1. Zn<sub>3</sub>PdLa<sub>3</sub> (Imm2): DFT-r2SCAN shortest Pd–Zn distance 2.62 Å, nearest-neighbour spacing d(Zn–Zn) 2.65 Å, shortest La–Pd distance 3.03 Å, shortest La–Zn distance 3.13 Å
2. Ti<sub>5</sub>Se<sub>4</sub> (I4/m): r²SCAN+D3(BJ)-ATM mean atomic volume 17.9 Å^3/atom
3. CrBa<sub>3</sub>Sb<sub>2</sub>O<sub>9</sub> (P-3m1): r²SCAN+U barium 5p occupation number per atom 5.9, E<sub>F</sub>-referenced center of mass of the occupied Ba 5p partial DOS -12.78 eV, chromium 3d occupation number per atom 4.1, E<sub>F</sub>-referenced center of mass of the occupied Cr 3d partial DOS -3.56 eV, antimony 5s occupation number per atom 0.9, E<sub>F</sub>-referenced center of mass of the occupied Sb 5s partial DOS -9.35 eV
4. Al<sub>6</sub>P<sub>5</sub>As (C222), Ge on the Al site (GeAl) (next to 4 P), 4.17% Ge doping: DFT-r2SCAN (remark: doubtful) net spin magnetisation per cell 0.250 Bohr magnetons, largest on-site spin moment 0.033 Bohr magnetons
5. Ba2OS (Pmn21): r²SCAN and r²SCAN+rVV10 largest ω<sub>LO</sub> among the polar modes 356 cm⁻¹
6. BaNiGe (Pnma), Ni 2p core level, reference: NiAl, in space group 221: DFT-r2SCAN Fermi-referenced E<sub>B</sub> 852.31 eV, XPS binding energy shift -0.49 eV, initial-state contribution to the binding energy shift -0.34 eV, final-state contribution to the core-level shift -0.15 eV
7. Hf3Ti3Al2 (Pmm2), 1 + 1 superlattice: DFT-PBEsol average DOS within approximately ±0.4 eV of the Fermi level 0.953 states/eV per atom
8. ZnRhNi<sub>2</sub>N (P4/mmm): DFT-r2SCAN λ at the reflectance dip 420 nm, minimum reflectance of the dip 27 %
9. Ta<sub>3</sub>Zr<sub>4</sub> (P6/mmm): DFT-r2SCAN EFG tensor eigenvalue V<sub>zz</sub> for Ta -16.4 ×10²¹ V/m², asymmetry parameter η of the Ta EFG tensor 0.45, Ta quadrupolar coupling constant C<sub>Q</sub> (absolute value) 1257 MHz, highest pure quadrupole resonance frequency of tantalum 264 MHz
10. CdCa<sub>5</sub>O<sub>6</sub> (C2/m): DFT-r2SCAN calculated band gap 3.86 eV
11. WFr<sub>2</sub>I<sub>6</sub> (Fm-3m): r²SCAN+U+rVV10 shifted to the HSE06 gap n<sub>∞</sub> 2.25, ion-clamped dielectric constant 5.08, real part of the complex refractive index at 589 nm 2.28, photon energy at which the direct absorption coefficient reaches 1 μm⁻¹ 1.39 eV, calculated optical absorption onset relative to E<sub>g</sub> 0.31 eV, photon energy at which the direct absorption coefficient reaches 10 μm⁻¹ 1.61 eV
12. PdNi<sub>3</sub>Ca<sub>3</sub>O<sub>8</sub> (R-3m): r²SCAN+U stiffness matrix element C<sub>11</sub> 249 GPa, stiffness matrix element C<sub>12</sub> 98.4 GPa, stiffness matrix element C<sub>13</sub> 86.8 GPa, stiffness matrix element C<sub>33</sub> 236 GPa, stiffness matrix element C<sub>44</sub> 77.8 GPa, stiffness matrix element C<sub>14</sub> -6.4 GPa